Calculated properties

Calculations on tetragonal Hf3Ga2 (#127) with r2SCAN yield a unit cell volume (10 atoms) of 191.1 Å³. With LDA, we obtain for Sr2ZrO2Se2 (I4/mmm) a unit cell volume of 272.0 Å³ and a number of formula units Z of 2. With r2SCAN, we obtain for cubic Ba3SrO4 (#221) a volume of the unit cell (8 atoms) of 162.9 Å³. With r2SCAN, we obtain for Cs2Sn(PO4)2 (P-3) a unit cell volume (13 atoms) of 227.1 Å³ and a volume per atom of 17.47 Å³. Calculations on tetragonal Ba4Hf3RuO12 (#123) with PBEsol (remark: doubtful) yield a cell volume V of 276.7 Å³, a number of formula units Z of 1 and a volume per atom of 13.84 Å³. With AM05, we obtain for orthorhombic antimony selenoiodide (#62) (remark: it relaxed far from the starting structure) a volume of the conventional unit cell of 417.2 Å³ and a number of formula units Z of 4. With PET-MAD-S 1.6 (machine-learned potential), we obtain for Li2AgAsS4 (I-42m) a volume of the conventional unit cell of 333.5 Å³, a number of atoms in the cell of 16 and a volume per atom of 20.84 Å³. Calculations on monoclinic C4H3BrN2 (#14) with r2SCAN+rVV10 yield a unit cell volume (Z = 4) of 476.8 Å³ and a volume per atom of 11.92 Å³. With r2SCAN, we obtain for orthorhombic ThNbC2 (#62) a unit cell volume of 241.3 Å³ and a number of atoms in the cell of 16. Calculations on cubic chromium trihydride (#223) with PBE yield a volume of the unit cell of 40.56 Å³ and a number of formula units Z of 2. Calculations on tetragonal VMo5Ge2 (#115) with r2SCAN yield a volume of the unit cell (8 atoms) of 118.0 Å³ and a volume per atom of 14.75 Å³. With r2SCAN, we obtain for SiC (P63/mmc) a volume of the conventional unit cell (Z = 2) of 33.54 Å³.